First-principles data

crystal; space group; functional; remark; result
CaAgInSe3; Cm; DFT (r2SCAN); -; "cell volume V 365.2 Å³; number of formula units Z 2"
Ta2Mo2SeTe7; Pm; r2SCAN+rVV10; -; "cell volume V 307.7 Å³; number of formula units Z 1; volume per atom 25.64 Å³"
In3Ga2Al2As7; I-4m2; TM; doubtful: the cell isn't fully relaxed; cell volume V (Z = 2) 694.4 Å³
AlTaO4; Cmc21; DFT (r2SCAN); -; "cell volume V (Z = 4) 285.2 Å³; volume per atom 11.88 Å³"
SnGe; F-43m; GFN1-xTB (tight binding); -; "cell volume V 226.2 Å³; number of formula units Z 4"
CsCuZrS3; Cmcm; vdW-DF2; -; cell volume V (24 atoms) 623.5 Å³
Li2MgBi; Fm-3m; DFT (r2SCAN); -; "cell volume V 333.3 Å³; number of atoms in the cell 16; volume per atom 20.83 Å³"
BeBr2; Pca21; rev-vdW-DF2; -; "cell volume V 292.6 Å³; number of atoms in the cell 12"
TaW3; Ama2; EAM (force field); -; "cell volume V (Z = 4) 272.9 Å³; volume per atom 17.06 Å³"
MoTa2SnSe8; P2/m; rev-vdW-DF2; -; cell volume V (Z = 1) 273.6 Å³
YMoSn; P4/nmm; DFT (r2SCAN); -; "cell volume V 135.1 Å³; number of atoms in the cell 6"
PbI2; P-62m; r2SCAN+rVV10; -; "cell volume V 323.3 Å³; number of atoms in the cell 9"
Y4RuIr3; I4/mmm; DFT (r2SCAN); -; "cell volume V (Z = 2) 316.8 Å³; volume per atom 19.80 Å³"
ordered CdSe0.25Te0.75; P-4m2; Stillinger-Weber (force field); -; cell volume V (8 atoms) 258.7 Å³
BaTlSe6I; P-6m2; OFR2; -; "cell volume V 308.3 Å³; number of atoms in the cell 9"
Ag3VIrO5; P1; PBE+U; -; "cell volume V 274.4 Å³; number of atoms in the cell 20"
Li4VO4F; P21; DFT (r2SCAN); -; "cell volume V 207.2 Å³; number of formula units Z 2"
Ti2NbPd; P4/mmm; PET-OMat-S (machine-learned potential); -; cell volume V (4 atoms) 66.45 Å³
YF3; Pmmn; DFT (r2SCAN); -; "cell volume V 92.62 Å³; number of formula units Z 2"
PdRhTe2; P-3m1; DFT (r2SCAN); -; cell volume V (4 atoms) 83.84 Å³
2H-WTe2; -; DFT (r2SCAN); -; "cell volume V 162.4 Å³; number of formula units Z 2"
GaAlBP3; P3m1; DFT-PBE; -; "cell volume V 107.8 Å³; number of formula units Z 1"
Li2HCl; R-3m; DFT (r2SCAN); -; cell volume V (hexagonal axes, Z = 3) 155.7 Å³
AuAlS2; I-42d; vdW-DF-cx; -; "cell volume V 330.4 Å³; number of formula units Z 4"
emplectite (CuBiS2); -; PET-OMat-S (machine-learned potential); -; "cell volume V 358.0 Å³; number of atoms in the cell 16"
Ba2AgF7; C2/m; DFT (r2SCAN); -; "cell volume V 335.0 Å³; number of atoms in the cell 20; volume per atom 16.75 Å³"
Ca3AuIn3Ge2; P-62m; PET-MAD-S 1.6 (machine-learned potential); -; "cell volume V (Z = 1) 211.4 Å³; volume per atom 23.49 Å³"
ordered LiIn0.5Ga0.5Te2; I-42m; DFT (r2SCAN); -; "cell volume V 500.8 Å³; number of atoms in the cell 16"
Sc2Mn3Fe; P63/mmc; SOGGA; -; "cell volume V 158.6 Å³; number of formula units Z 2"
(H3O)F; Pnma; r2SCAN+rVV10; -; "cell volume V 145.0 Å³; number of atoms in the cell 20"
ZnInAlO4; Imma; DFT-PBEsol; -; "cell volume V (28 atoms) 310.0 Å³; volume per atom 11.07 Å³"
Ni9O8F2; C2/m; r2SCAN+U; -; "cell volume V (38 atoms) 366.7 Å³; volume per atom 9.650 Å³"